Simulation summary

Sc$_{9}$In$_{3}$O$_{2}$ (P$\bar{3}$m1, no. 164)
functional: r2SCAN
Fermi-level DOS projected onto Sc 3d orbitals (per eV per Sc atom): 0.81
Fermi-level DOS projected onto In 5s orbitals (per eV per In atom): 0.002
Fermi-level DOS projected onto In 5p orbitals (per eV per In atom): 0.045
Fermi-level DOS projected onto O 2p orbitals (per eV per O atom): 0.037

FeNi$_{6}$Cu (P4/mmm, no. 123)
functional: r2SCAN
Fermi-level DOS projected onto Fe 3d orbitals (per eV per Fe atom): 0.33
Fermi-level DOS projected onto Ni 3d orbitals (per eV per Ni atom): 0.73
Fermi-level DOS projected onto Cu 3d orbitals (per eV per Cu atom): 0.34

Sr$_{2}$CaGeN (P4/mmm, no. 123)
functional: r2SCAN+rVV10
Fermi-level DOS projected onto Sr 4d orbitals (per eV per Sr atom): 0.37
Fermi-level DOS projected onto Ca 3d orbitals (per eV per Ca atom): 0.22
Fermi-level DOS projected onto Ge 4s orbitals (per eV per Ge atom): 0.008
Fermi-level DOS projected onto Ge 4p orbitals (per eV per Ge atom): 1.61
Fermi-level DOS projected onto N 2p orbitals (per eV per N atom): 0.35

RhPdPt$_{2}$ (P4/mmm, no. 123)
functional: r2SCAN
Fermi-level DOS projected onto Rh 4d orbitals (per eV per Rh atom): 1.47
Fermi-level DOS projected onto Pd 4d orbitals (per eV per Pd atom): 0.87
Fermi-level DOS projected onto Pt 5d orbitals (per eV per Pt atom): 1.04

Ti12In3Sn (Pmmm)
functional: r2SCAN
Fermi-level DOS projected onto Ti 3d orbitals (per eV per Ti atom): 0.98
Fermi-level DOS projected onto In 5s orbitals (per eV per In atom): 0.025
Fermi-level DOS projected onto In 5p orbitals (per eV per In atom): 0.30
Fermi-level DOS projected onto Sn 5s orbitals (per eV per Sn atom): 0.024
Fermi-level DOS projected onto Sn 5p orbitals (per eV per Sn atom): 0.19

Mg2Pd3Pt4 (C2/m)
functional: r2SCAN
Fermi-level DOS projected onto Pd 4d orbitals (per eV per Pd atom): 0.75
Fermi-level DOS projected onto Pt 5d orbitals (per eV per Pt atom): 0.77

ScNiAl$_{2}$ (Cmcm, no. 63)
functional: r2SCAN
Fermi-level DOS projected onto Sc 3d orbitals (per eV per Sc atom): 0.67
Fermi-level DOS projected onto Ni 3d orbitals (per eV per Ni atom): 0.25
Fermi-level DOS projected onto Al 3p orbitals (per eV per Al atom): 0.25

Rb2MgUTe4 (P2/m)
functional: r2SCAN+rVV10
Fermi-level DOS projected onto U 6d orbitals (per eV per U atom): 0.059
Fermi-level DOS projected onto U 5f orbitals (per eV per U atom): 1.56
Fermi-level DOS projected onto Te 5s orbitals (per eV per Te atom): 0.004
Fermi-level DOS projected onto Te 5p orbitals (per eV per Te atom): 0.13